Computed values

Q: What does a calculation of effective masses (r2SCAN on HSE06's structure, without spin-orbit coupling) give for Y2ZrMoO8 (No. 125)?
A: The mean hole mass in r2SCAN is 4.87 mₑ, the density-of-states mass of the electrons is 3.50 mₑ, the electron mass in the lightest direction is 2.45 mₑ, the electron mass in the heaviest direction is 35.37 mₑ, the electrons' distance to the next band at their edge is 0.20 eV and the density-of-states mass of the holes is 8.33 mₑ.

Q: What does a calculation of effective masses (r2SCAN on HSE06's structure, without spin-orbit coupling) give for Ba2BiSbO6 (No. 148)?
A: The mean hole mass in r2SCAN is 0.82 mₑ, the density-of-states mass of the electrons is 0.78 mₑ, the electron mass in the lightest direction is 0.37 mₑ, the electron mass in the heaviest direction is 0.39 mₑ, the electrons' distance to the next band at their edge is 2.47 eV and the density-of-states mass of the holes is 3.02 mₑ.

Q: What does a calculation of effective masses (r2SCAN on HSE06+D3's structure, without spin-orbit coupling) give for elpasolite Cs2AgSbCl6?
A: The mean hole mass in r2SCAN is 0.43 mₑ, the density-of-states mass of the electrons is 0.91 mₑ, the electron mass in the lightest direction is 0.37 mₑ, the electron mass in the heaviest direction is 0.37 mₑ, the electrons' distance to the next band at their edge is 2.16 eV and the density-of-states mass of the holes is 1.16 mₑ.

Task: estimate the r2SCAN result for TiGeO3 (R-3).
Answer: mean hole mass in r2SCAN 0.62 mₑ, density-of-states mass of the electrons 7.87 mₑ, electron mass in the lightest direction 1.83 mₑ, electron mass in the heaviest direction 2.36 mₑ, electrons' distance to the next band at their edge 0.43 eV and density-of-states mass of the holes 0.62 mₑ

Task: estimate the a calculation of effective masses (r2SCAN on HSE06's structure, without spin-orbit coupling) result for NaLaO2 (No. 141).
Answer: mean hole mass in r2SCAN 1.23 mₑ, density-of-states mass of the electrons 0.46 mₑ, electron mass in the lightest direction 0.37 mₑ, electron mass in the heaviest direction 0.53 mₑ, electrons' distance to the next band at their edge 1.06 eV and density-of-states mass of the holes 8.74 mₑ

Q: What does a calculation of effective masses (r2SCAN on HSE06's structure, without spin-orbit coupling) give for Mg2GaSbO6 (No. 146)?
A: The mean hole mass in r2SCAN is 3.47 mₑ, the density-of-states mass of the electrons is 0.36 mₑ, the electron mass in the lightest direction is 0.34 mₑ, the electron mass in the heaviest direction is 0.38 mₑ, the electrons' distance to the next band at their edge is 4.52 eV and the density-of-states mass of the holes is 9.45 mₑ.